First-principles data

crystal  space group  method  result
monoclinic MnSbF7  C2/m, #12  r²SCAN+rVV10  cell volume V 597.6 Å³; number of formula units Z 4; volume per atom 16.60 Å³
monoclinic PtBa2As2  C2/m, #12  r2SCAN meta-GGA  conventional cell volume 580.3 Å³; number of formula units Z 4
Bi3Ni2TaO9  P212121  r²SCAN+U  unit-cell volume 760.2 Å³; number of atoms in the cell 60
Ba2YCu3O7  Pmmm  r2SCAN meta-GGA  unit-cell volume 172.1 Å³; number of atoms in the cell 13
orthorhombic ThTe3  Cmcm, #63  r²SCAN+rVV10  unit-cell volume (16 atoms) 510.2 Å³
monoclinic InAlSc4N6  Cm, #8  DFT (PBEsol)  cell volume V (24 atoms) 262.9 Å³
La2RuAgC  P4/mmm  vdW-DF2  cell volume V 120.9 Å³; number of atoms in the cell 5
hexagonal SiO2  P6222, #180  DFT (PBEsol)  conventional cell volume (9 atoms) 124.2 Å³
orthorhombic AlBa2Sb2  Ibam, #72  r²SCAN+rVV10  unit cell volume (Z = 4) 722.8 Å³; volume per atom 36.14 Å³
Na3Cu2SbO6  C2/m  r2SCAN meta-GGA  unit cell volume (24 atoms) 270.2 Å³
V4C2PS  P-6m2  PET-OMAD-S (machine-learned potential)  cell volume 86.56 Å³; number of formula units Z 1
trigonal TiBiSbO6  P-31c, #163  HSE06 hybrid DFT  unit-cell volume (18 atoms) 234.0 Å³
trigonal Al2In4As3Sb3  P3m1, #156  MACE-MPA-0 (machine-learned potential)  cell volume 369.5 Å³; number of formula units Z 1; volume per atom 30.79 Å³
Bi3Se4  R-3m  r2SCAN meta-GGA  volume of the conventional unit cell (hexagonal axes) 634.2 Å³; number of atoms in the cell 21; volume per atom 30.20 Å³
orthorhombic Mo3WTa2  Amm2, #38  EAM (force field)  unit cell volume (12 atoms) 196.4 Å³
cubic Pd7Mn  Fm-3m, #225  r2SCAN meta-GGA  cell volume V 477.4 Å³; number of formula units Z 4